Calculated properties

At the DFT (r2SCAN) level, half-Heusler NbRuSb (300 K) shows a phononic part of the thermal conductivity of 23 W/(m·K), a lattice contribution to thermal conductivity in the isotopically pure limit of 24 W/(m·K), a κ_lat (grain size 100 nm) of 13 W/(m·K), a thermal diffusivity of the lattice of 12 mm²/s, a volumetric heat capacity at constant volume of 1.99 MJ/(m³ K) and an anharmonic phonon linewidth as a percentage of phonon frequency (weighted by heat capacity) of 0.34. At the DFT (r2SCAN) level, BCa₃N₃ [P6₃/m, hexagonal] (600 K) shows a phononic part of the thermal conductivity of 4.1 W/(m·K), a lattice contribution to thermal conductivity in the isotopically pure limit of 4.2 W/(m·K), a κ_lat (grain size 100 nm) of 3.2 W/(m·K), a thermal diffusivity of the lattice of 1.6 mm²/s, a volumetric heat capacity at constant volume of 2.67 MJ/(m³ K) and an anharmonic phonon linewidth as a percentage of phonon frequency (weighted by heat capacity) of 3.0. At the DFT (r2SCAN) level, Mn₂Se₄W [P1, triclinic] (600 K) shows a lattice thermal conductivity along the a axis of 1.7 W/(m·K), a κL,b of 1.5 W/(m·K) and a κL along c of 1.3 W/(m·K). At the r2SCAN+U level, AlCrMgO₄ spinel [Imma, orthorhombic] (300 K) shows a phononic part of the thermal conductivity of 42 W/(m·K), a lattice contribution to thermal conductivity in the isotopically pure limit of 42 W/(m·K), a κ_lat (grain size 100 nm) of 18 W/(m·K), a thermal diffusivity of the lattice of 15 mm²/s, a volumetric heat capacity at constant volume of 2.86 MJ/(m³ K) and an anharmonic phonon linewidth as a percentage of phonon frequency (weighted by heat capacity) of 0.56. According to DFT (r2SCAN), ordered Ge₀.₅Si₀.₅O₂ [I4̄, tetragonal] (300 K) has a phononic part of the thermal conductivity of 12 W/(m·K), a lattice contribution to thermal conductivity in the isotopically pure limit of 12 W/(m·K), a κ_lat (grain size 100 nm) of 8.9 W/(m·K), a thermal diffusivity of the lattice of 6.9 mm²/s, a volumetric heat capacity at constant volume of 1.74 MJ/(m³ K) and an anharmonic phonon linewidth as a percentage of phonon frequency (weighted by heat capacity) of 1.7. At the r2SCAN+rVV10 level, MgSe₄Sn₂ [C2/m, monoclinic] (300 K) shows a phononic part of the thermal conductivity of 0.99 W/(m·K), a lattice contribution to thermal conductivity in the isotopically pure limit of 1.0 W/(m·K), a κ_lat (grain size 100 nm) of 0.79 W/(m·K), a thermal diffusivity of the lattice of 0.62 mm²/s, a volumetric heat capacity at constant volume of 1.60 MJ/(m³ K) and an anharmonic phonon linewidth as a percentage of phonon frequency (weighted by heat capacity) of 5.1. At the r2SCAN+rVV10 level, PtGeS3 [C2/m] (at 300 K) shows a phononic part of the thermal conductivity of 20 W/(m·K), a lattice contribution to thermal conductivity in the isotopically pure limit of 21 W/(m·K), a κ_lat (grain size 100 nm) of 10 W/(m·K), a thermal diffusivity of the lattice of 12 mm²/s, a volumetric heat capacity at constant volume of 1.68 MJ/(m³ K) and an anharmonic phonon linewidth as a percentage of phonon frequency (weighted by heat capacity) of 0.56. According to DFT (r2SCAN), Bi₂ClGdO₄ [P4/mmm, tetragonal] (600 K) has a lattice thermal conductivity along the a axis of 4.2 W/(m·K), a κL,b of 4.2 W/(m·K) and a κL along c of 0.60 W/(m·K).